Calculated properties

MACE-MPA-0 (machine-learned potential) run on fluorite-type platinum dialuminide finished: cell volume = 208.8 Å³, number of atoms in the cell = 12, volume per atom = 17.40 Å³